Crystal; Symmetry; Functional; Result
tetragonal Mg2SiO4; #122; r²SCAN; "conventional cell volume 309.7 Å³; number of formula units Z 4; volume per atom 11.06 Å³"
Be4La2YScO10; P1; SevenNet-l3i5 (machine-learned potential); unit-cell volume (Z = 1) 198.9 Å³
orthorhombic RbVOF3; #55; r²SCAN+U; cell volume (Z = 4) 387.6 Å³
tetragonal AgNi; #123; EAM (force field); cell volume V (2 atoms) 29.09 Å³
monoclinic GaAl2Te3; #12; HSE06; volume of the conventional unit cell (24 atoms) 823.0 Å³
hexagonal IrRh3Cu3; #176; PET-MAD-S 1.6 (machine-learned potential); cell volume V (14 atoms) 182.3 Å³
rhombohedral SrSiF6; #148; PET-MAD-S 1.6 (machine-learned potential); "cell volume V (hexagonal axes, 24 atoms) 329.3 Å³; volume per atom 13.72 Å³"
tetragonal Ga2Se3; #109; LDA; "volume of the unit cell (20 atoms) 529.5 Å³; volume per atom 26.48 Å³"
Lu2Te3; C2/m; r²SCAN+rVV10; "cell volume V 1306 Å³; number of atoms in the cell 40"
rhombohedral CaTcO3; #167; r²SCAN; "unit-cell volume (hexagonal axes) 350.4 Å³; number of formula units Z 6; volume per atom 11.68 Å³"
BaSnN2; P4/nmm; PBEsol; unit-cell volume (Z = 2) 140.5 Å³
MgHg2SSe2; P3m1; BLYP; "unit cell volume (6 atoms) 145.5 Å³; volume per atom 24.24 Å³"
Ba3Mg4; I4/mmm; r²SCAN; unit cell volume (14 atoms) 550.1 Å³
tetragonal Y4Rh2Co2BC; #139; SevenNet-l3i5 (machine-learned potential); unit cell volume (20 atoms) 362.8 Å³
Ti2AlC MAX phase; #194; PET-OMAD-S (machine-learned potential); cell volume V (8 atoms) 108.9 Å³
HfTa2Nb3N6; P-6m2; r²SCAN+SOC; unit cell volume (12 atoms) 129.2 Å³
orthorhombic Li2ZnGeSe2S2; #31; r²SCAN+rVV10; "conventional cell volume 341.1 Å³; number of formula units Z 2; volume per atom 21.32 Å³"
C3H3BrN2O3; P21/m; MACE-MPA-0+D3(BJ) (machine-learned potential); "conventional cell volume 316.4 Å³; number of formula units Z 2"
Sr3TiVO7; I4mm; r²SCAN+U; unit cell volume (Z = 2) 306.5 Å³
tetragonal Mo2Ir3Zn; #123; r²SCAN; "cell volume V (Z = 1) 86.55 Å³; volume per atom 14.42 Å³"
trigonal BeGeN2; #164; r²SCAN+rVV10; volume of the unit cell (8 atoms) 77.12 Å³
orthorhombic BeZnS2; #26; PBEsol; cell volume (8 atoms) 132.3 Å³
orthorhombic MgNiP; #62; r²SCAN; "volume of the unit cell 161.2 Å³; number of formula units Z 4; volume per atom 13.43 Å³"
monoclinic Na4GaCl5; #12; PBEsol; unit cell volume (20 atoms) 456.4 Å³
hexagonal PdTe; -; r²SCAN; "volume of the conventional unit cell 86.89 Å³; number of formula units Z 2"
rhombohedral RbSmO2; #166; r²SCAN; volume of the conventional unit cell (hexagonal axes, Z = 3) 217.9 Å³
tetragonal Pb2SnSSe2; #107; PBEsol; "unit cell volume (12 atoms) 321.7 Å³; volume per atom 26.81 Å³"
rhombohedral Sc2Ti3CH2; #166; PBEsol; unit-cell volume (hexagonal axes, 24 atoms) 322.3 Å³
InBPSb; R3m; PET-OMat-S (machine-learned potential); "unit-cell volume (hexagonal axes) 267.5 Å³; number of atoms in the cell 12"
tetragonal MgRh2Sb; #139; r²SCAN; conventional cell volume (8 atoms) 125.2 Å³
monoclinic Ba2HfS4; #11; r²SCAN+rVV10; "unit cell volume 416.1 Å³; number of formula units Z 2; volume per atom 29.72 Å³"
IrCoGeSi; P21; PBEsol; unit-cell volume (8 atoms) 101.0 Å³